Calculated properties

According to r²SCAN+U and HSE06, monoclinic MnPtSbO6 (Pc, monoclinic) has a largest longitudinal e of 0.54 C/m², a largest longitudinal d of 3.1 pC/N, a largest shear d of 5.4 pC/N, a size of hydrostatic d of 1.4 pC/N, a largest longitudinal g of 29.8 mV m/N and a largest thickness coupling k2 of 0.7 %.
At the hybrid DFT (HSE06) level, tetragonal CuMgZnAlTe4 (I-4, tetragonal) (remark: doubtful: it includes the strain energy of another functional's geometry) shows an energy of mixing from CuZn2AlTe4 and CuMg2AlTe4 in the I-42m structure of 2.143 meV/atom.